Calculations on YHfTiIr2 (I-4m2) with r2SCAN yield a mean Bader charge on yttrium atoms of 1.77 e, a mean Bader charge on hafnium atoms of 1.44 e, a mean Bader charge on titanium atoms of 1.35 e and a mean Bader charge on iridium atoms of -2.28 e.
Calculations on hexagonal KHgSb (P6₃/mmc, no. 194) with HSE06 + SOC yield an undoped Seebeck coefficient α at room temperature (scattering rate ∝ DOS) of -486 uV/K, an undoped Seebeck coefficient α at 600 K (scattering rate ∝ DOS) of -268 uV/K and an undoped Seebeck coefficient α at 900 K (scattering rate ∝ DOS) of -199 uV/K.
With r2SCAN+rVV10, we obtain for a CuI(110) [F-43m]/Si(110) [Fd-3m] stack, fit 2 an interface separation energy of 1.05 J/m^2, a shortest interatomic distance across the interface of 2.31 Å and an interface dipole potential step ΔV of -0.315 eV.
With r2SCAN+rVV10, we obtain for a-Ti₃₀.₆Mg₄.₂O₆₅.₃ (remark: a learned potential made the glass; this method failed its lab check; its conductivities tend to be low) an Allen-Feldman thermal conductivity at 600 K of 1.51 W/(m K).
Calculations on orthorhombic Sc₃Rh₄Si₄ (Immm, no. 71) with r2SCAN yield a mean Bader charge on scandium atoms of 1.61 e, a mean Bader charge on rhodium atoms of -1.10 e and a mean Bader charge on silicon atoms of -0.11 e.
Calculations on the (100) surface of RuAsSe (P21) (11.2 Å film) with HSE06 yield a calculated VBM–CBM gap of 0.60 eV.
Calculations on AlCrIrO6 (P42nm) with r2SCAN+U yield a distance to the convex hull of 15 meV atom⁻¹, a density ρ of 6.96 g/cm³ and a ΔEf with SOC of -2.009 eV atom⁻¹.
Calculations on AgMg2GaTe4 (I-42m) with r2SCAN yield a volume of 32.2 Å3/atom.
With HSE06, we obtain for the orthorhombic Rh₃GeBi₂(100) surface (Cmc2₁, no. 36) (5.8 Å thick film) a calculated VBM–CBM gap of 0.00 eV.
With PET-OMAD-S (machine-learned potential), we obtain for trigonal Pd₂In₃ (P-3m1, no. 164) ((10-10) biaxial strain, ε = -1%) a strain-induced change in total energy of 1.976 meV atom⁻¹ and a mean in-plane normal stress in the tension-positive convention of -1.635 GPa.
Calculations on tetragonal ZrNbCoSi₂ (I-4m2, no. 119) with PBEsol yield a density of states within about 0.2 eV of the Fermi energy of 0.732 states/eV per atom, a DOS spin polarization near EF of -5.52 %, a GH of 53.84 GPa, an isotropic Young's modulus in the Voigt–Reuss–Hill (VRH) scheme of 146.0 GPa, an elastic tensor component C11 of 218.5 GPa and an elastic tensor component C12 of 148.6 GPa.
Calculations on hexagonal KMo₃Se₃ (P6₃/m, no. 176) with HSE06 + SOC yield a σa/τ (undoped, 300 K) of 0.054 ×10¹⁸ per Ω m s, a σa/τ (undoped, 600 K) of 0.050 ×10¹⁸ per Ω m s, a σa/τ (undoped, 900 K) of 0.057 ×10¹⁸ per Ω m s, an undoped electrical conductivity over relaxation time along the c axis at room temperature of 190 ×10¹⁸ per Ω m s, an undoped electrical conductivity over relaxation time along the c axis at 600 K of 230 ×10¹⁸ per Ω m s and an undoped electrical conductivity over relaxation time along the c axis at 900 K of 230 ×10¹⁸ per Ω m s.